Simulation summary

Within r²SCAN, Nb$_{2}$CGa MAX phase is found to have a unit cell volume of 115.5 Å³ and a number of atoms in the cell of 8.
Within r2SCAN+U+rVV10, rhombohedral LaFeO$_{3}$ is found to have a unit cell volume (hexagonal axes) of 361.5 Å³, a number of formula units Z of 6 and a volume per atom of 12.05 Å³.
Within r²SCAN, YTiSi [P4/nmm, No. 129] is found to have a unit cell volume (Z = 2) of 124.1 Å³.
Within r²SCAN, PbZn(SeO$_{4}$)$_{2}$ [R$\bar{3}$, No. 148] is found to have a unit cell volume (hexagonal axes, 36 atoms) of 466.2 Å³.
Within HSE12s, TaNbCo$_{5}$Ni [P4/mmm, No. 123] is found to have a unit cell volume (Z = 1) of 91.83 Å³.
Within r2SCAN+rVV10, Li$_{2}$MgSiSe$_{4}$ [Pna2$_{1}$, No. 33] is found to have a unit cell volume (Z = 4) of 751.4 Å³.
Within r2SCAN+rVV10, NaMo$_{3}$Se$_{3}$ [P6$_{3}$/m, No. 176] is found to have a unit cell volume of 289.8 Å³ and a number of formula units Z of 2.
Within PET-OMat-S (machine-learned potential), BaCaZnCd [F$\bar{4}$3m, No. 216] is found to have a unit cell volume (16 atoms) of 509.9 Å³ and a volume per atom of 31.87 Å³.
Within r²SCAN, Pb$_{6}$SSe$_{3}$Te$_{2}$ [P3m1, No. 156] is found to have a unit cell volume of 368.2 Å³ and a number of atoms in the cell of 12.
Within HSE06, Na2PtTe2 [Cmc21] is found to have a unit cell volume (Z = 4) of 553.1 Å³ and a volume per atom of 27.66 Å³.
CuAu-ordered Ga$_{2}$SbAs [P$\bar{4}$m2, No. 115] was studied in PET-OMAD-S+D3(BJ) (machine-learned potential), where its unit cell volume (4 atoms) equals 98.61 Å³.
Within PBEsol, Ag$_{2}$PdSn [P3m1, No. 156] is found to have a unit cell volume of 71.74 Å³, a number of formula units Z of 1 and a volume per atom of 17.94 Å³.
Within HSE06, Mg$_{2}$Mn$_{2}$S$_{3}$Te [Pm, No. 6] is found to have a unit cell volume of 175.9 Å³ and a number of formula units Z of 1.
Within r²SCAN, NaLi2IrCl6 [R3] is found to have a unit cell volume (hexagonal axes, 30 atoms) of 615.6 Å³ and a volume per atom of 20.52 Å³.
rock-salt GeS [Fm$\bar{3}$m, No. 225] was studied in PBEsol, where its unit cell volume equals 151.4 Å³ and its number of atoms in the cell equals 8.
Within BLYP, LuAg2 [I4/mmm] is found to have a unit cell volume of 131.2 Å³ and a number of formula units Z of 2.
Within r2SCAN+rVV10, Tl$_{3}$ScPa$_{2}$Te$_{6}$ [C2/m, No. 12] is found to have a unit cell volume (Z = 2) of 795.1 Å³.
BiScO$_{3}$ [R$\bar{3}$c, No. 167] was studied in revTPSS, where its unit cell volume (hexagonal axes) equals 397.7 Å³ and its number of formula units Z equals 6.
YScCu [P$\bar{6}$2m, No. 189] was studied in r²SCAN, where its unit cell volume equals 200.8 Å³ and its number of formula units Z equals 3.
Within PET-MAD-S 1.6 (machine-learned potential), HfTiSi$_{4}$ [F222, No. 22] is found to have a unit cell volume of 361.5 Å³ and a number of atoms in the cell of 24.
Within HSE06, VWO$_{4}$ [Pmn2$_{1}$, No. 31] (remark: doubtful) is found to have a unit cell volume of 140.0 Å³ and a number of atoms in the cell of 12.
MgLaPtAu [R3m, No. 160] was studied in vdW-DF-cx, where its unit cell volume (hexagonal axes) equals 263.9 Å³ and its number of formula units Z equals 3.
Ba$_{2}$Ag$_{4}$In$_{3}$Ga [P$\bar{4}$m2, No. 115] was studied in r²SCAN, where its unit cell volume (10 atoms) equals 262.5 Å³.
Sr2GdMoO6 [P21/c] was studied in r2SCAN+U, where its unit cell volume (Z = 2) equals 283.6 Å³ and its volume per atom equals 14.18 Å³.